{"formula": "Ni₆AlGe", "sg": "P4/mmm", "xc": "r²SCAN", "G [GPa]": 104, "Young's modulus E [GPa]": 267, "transverse contraction ratio": 0.29, "ρ_calc [g/cm3]": 8.53, "B [GPa]": 210, "universal anisotropy index (5G_V/GR + KV/KR − 6)": 0.48}